Calculated properties

We ran PBEsol on tetragonal LiLa2AuO2Se2 in P-4m2 and found that its bulk modulus B0 is 75 GPa.

We ran r2SCAN on La2Cu3Ge5 in Ibam and found that its CIE L* is 81, its a* value is -1, its b* (CIELAB color) is 2 and its C*ab is 2.

When rhombohedral NaBa3PdO6 in R-3c is calculated with r2SCAN, the calculated total gap width in the non-metallic spin channel is 2.39 eV.

We ran r²SCAN with HSE06 band edges on the InGaP2(001)–MoAl5 interface (remark: this method failed its lab check) and found that its φBp is 1.20 eV.

We ran PET-OMat-S (machine-learned potential) on the (10-10) trigonal LaAg3Sb2 surface in P-3m1 (16.0 Å slab) and found that its surface energy γ is 0.64 J/m².

We ran r2SCAN on rhombohedral Y3Co7Ga2 in R-3m and found that its largest spin magnetic moment in an atom-centered sphere is 1.83 Bohr magnetons.

When tetragonal Ca2MgPt4Ge3 in P-4m2 is calculated with r2SCAN, the avg. Bader vol. (Ca) is 13.5 Å³, the avg. Bader vol. (Mg) is 5.8 Å³, the avg. Bader vol. (Pt) is 26.1 Å³ and the avg. Bader vol. (Ge) is 17.2 Å³.

We ran OFR2 on trigonal In4Bi in P-3m1 and found that its R(589 nm) is 86.38 %, its n(589 nm) is 1.566, its extinction coefficient k at 589 nm is 6.279, its n(193 nm) is 0.150 and its extinction coefficient k at 193 nm is 1.885.

We ran r²SCAN+rVV10 on Fm-3m YB12(111) on P21/c La2SiO5(010) (remark: this method failed a lab check: work of separation) and found that its work of separation W_sep is 1.18 J/m².

We ran r2SCAN on tetragonal HfZrNb2Ge2 in I4mm and found that its Hf 5d projected DOS at the Fermi level (states/eV per Hf atom) is 0.46, its Zr 4d projected DOS at the Fermi level (states/eV per Zr atom) is 0.53, its Nb 4d projected DOS at the Fermi level (states/eV per Nb atom) is 0.59, its Ge 4s projected DOS at the Fermi level (states/eV per Ge atom) is 0.006 and its Ge 4p projected DOS at the Fermi level (states/eV per Ge atom) is 0.12.

We ran r2SCAN on orthorhombic Ga5As2PS3 in Pmm2 and found that its wavenumber of the most intense Raman band is 121 cm⁻¹, its Raman peak area percent (strongest line) is 34, its scattering efficiency of the strongest Raman line is 1100 ×10⁻⁹ per cm per sr, its Raman efficiency (total) is 3400 ×10⁻⁹ per cm per sr and its isotropic average of the electronic dielectric tensor is 7.61.

We ran r²SCAN+U+rVV10 on triclinic RbK2TiBr6 in P1 and found that its electron effective mass is 22.00 m_e.

We ran r2SCAN on bixbyite-type Al2O3 and found that its bulk-to-shear modulus ratio is 1.65, its longitudinal elastic wave velocity (vl) is 10.5 km/s, its transverse speed of sound is 6.06 km/s, its mean sound velocity vm is 6.73 km/s, its Debye temperature (ΘD) is 972 K and its κ_min is 3.0 W/(m K). In the lab, Al2O3 (R-3c) shows a longitudinal speed of sound of 10.7 km/s (ceramic, hot-pressed, density 3.92 g/cm3, ultrasonic velocity). In the lab, Al2O3 (corundum, R-3c) shows a transverse speed of sound of 6.12 km/s (slower of two shear branches). In the lab, Al2O3 (sapphire, R-3c) shows a Debye temperature of 980 K (approximate, synthetic sapphire).

When tetragonal Mg2Co5AlB2 in P4/mbm is calculated with r2SCAN, the formation energy per atom is -0.22 eV per atom.

We ran r²SCAN+rVV10 on Ga2SiTe in I-42d and found that its cV(298 K) is 0.310 kJ/(kg K).

When tetragonal WRuIr6 in P4/mmm is calculated with r2SCAN, the electronic density of states at the Fermi level N(EF) is 0.82 per eV per atom.

When orthorhombic Ag5Sb in Cmmm is calculated with r2SCAN, the electronic density of states at the Fermi level N(EF) is 0.27 per eV per atom.

We ran r2SCAN on tetragonal TmBi2O4I in P4/mmm and found that its 11 component of the elastic stiffness tensor in Voigt notation is 173 GPa, its 12 component of the elastic stiffness tensor in Voigt notation is 86.4 GPa, its 13 component of the elastic stiffness tensor in Voigt notation is 34.1 GPa, its 33 component of the elastic stiffness tensor in Voigt notation is 87.6 GPa, its 44 component of the elastic stiffness tensor in Voigt notation is 29.2 GPa and its 66 component of the elastic stiffness tensor in Voigt notation is 86.7 GPa.

We ran r2SCAN on orthorhombic ZrNbN2 in Pbcm and found that its avg. Bader vol. (Zr) is 11.3 Å³, its avg. Bader vol. (Nb) is 12.2 Å³ and its avg. Bader vol. (N) is 10.9 Å³.

When tetragonal PrOI in P4/nmm (T = 300 K) is calculated with r²SCAN+rVV10, the a-axis phonon thermal conductivity κph is 9.2 W/(m K), the lattice thermal conductivity along the b axis is 9.2 W/(m K) and the phonon thermal conductivity parallel to c is 1.1 W/(m K).

We ran r²SCAN+rVV10 on rhombohedral Mg2Ga2TeSeBr4 in R3m and found that its formation energy per atom is -1.23 eV per atom.

We ran Boltzmann equation in PET-MAD, on a structure that the potential relaxed and DFT didn't on Zn2InPSe2 in P3m1 (temperature: 300) and found that its MLIP-BTE ⟨κ_lat⟩ at 300 K is 13.89 W/(m K), its κL along the highest-κL direction (BTE, MLIP, 300 K) is 14.74 W/(m K), its lowest directional lattice thermal conductivity at 300 K from the Boltzmann transport equation with a machine-learning interatomic potential is 12.18 W/(m K), its highest-to-lowest directional ratio of lattice thermal conductivity κl at 300 K obtained by solving the BTE with a machine learning potential (MLP) is 1.21, its mean lattice contribution to the thermal conductivity at 300 K with all elements monoisotopic (Boltzmann equation, machine-learnt potential) is 14.45 W/(m K) and its average fractional linewidth Γ/ω at T = 300 K from the phonon BTE with an ML potential is 0.78 %.

We ran r2SCAN on tetragonal Ru2Ni3Ag in P4/mmm (in the Fe2Ni3Ag lattice) (remark: doubtful: it relaxed to a cell whose proportions differ from the given one's by over 8%) and found that its density of states within about 0.2 eV of the Fermi energy is 1.183 states/eV per atom.

When monoclinic AgSb2 in P2_1/c is calculated with r²SCAN+rVV10, the principal EFG component Vzz at the Ag site is -5.99 ×10²¹ V/m² and the asymmetry parameter of the electric field gradient at Ag is 0.87.

We ran r2SCAN on cubic V2MnCo3Ga2 in Pn-3m and found that its unscreened Drude plasma frequency ħω_p is 2.05 eV, its lowest-energy plasmon is 16.88 eV, its solar absorptance at zero transmittance is 45 %, its luminous transmittance T_lum for a 10 nm thin film is 11 % and its mean interband ε″ (800–2500 nm) is 29.

When CaHfN2 in R-3m is calculated with GW (G0W0@r²SCAN), the calculated E_gap is 1.61 eV.

We ran r²SCAN+rVV10 on amorphous 69.3ZrO2-30.7Ta2O5 (mol%) (remark: a learned potential made the glass; this method failed its lab check; its conductivities tend to be low) and found that its thermal conductivity (Allen-Feldman, 100 K) is 0.417 W/(m K), its thermal conductivity (Allen-Feldman, 150 K) is 0.576 W/(m K), its thermal conductivity (Allen-Feldman, 200 K) is 0.693 W/(m K), its thermal conductivity (Allen-Feldman, 250 K) is 0.778 W/(m K), its thermal conductivity (Allen-Feldman, 400 K) is 0.918 W/(m K) and its thermal conductivity (Allen-Feldman, 500 K) is 0.962 W/(m K).

When monoclinic CsMnP2S7 in C2 is calculated with r²SCAN+rVV10, the unscreened plasma frequency is 0.55 eV, the rms Fermi velocity ⟨v_F²⟩^(1/2) is 1.59 ×10⁵ m/s, the interconnect figure of merit ρλ is 275 ×10⁻¹⁶ Ω m², the smallest principal plasma frequency is 0.19 eV, the max. plasma freq. is 0.66 eV and the product of resistivity and electron mean free path along the most favourable axis is 193 ×10⁻¹⁶ Ω m².

We ran rev-vdW-DF2 on Heusler Rh2MnGe in Fm-3m (remark: in its own antiferromagnetic order) and found that its total magnetic moment per atom is 0.00 μB/atom. When it is measured, the saturation moment per atom is 1.07 μB (L21, spontaneous magnetisation at 4.2 or 5 K).

When Pd8AlTe2 in C2/m is calculated with r2SCAN, the number of electrons in occupied 4d states per Pd atom is 9.3, the band center ε_4d − EF of occupied Pd states is -2.87 eV, the number of electrons in occupied 3p states per Al atom is 2.0, the band center ε_3p − EF of occupied Al states is -3.63 eV, the number of electrons in occupied 5s states per Te atom is 1.7 and the band center ε_5s − EF of occupied Te states is -12.76 eV.

When amorphous 56.7In2O3-23.3SnO2-10Ga2O3-10ZnO (mol%) is calculated with r²SCAN with HSE06's shift (remark: a learned potential made the glass), the n at 633 nm is 2.110.

When orthorhombic ScTaAl2 in Pmmm is calculated with r2SCAN, the optical absorption per unit volume of a small spherical particle in water between 400 and 700 nm is 15 μm²/μm³ and the optical absorption per unit volume of a small spherical particle in water between 700 and 1350 nm is 5.7 μm²/μm³.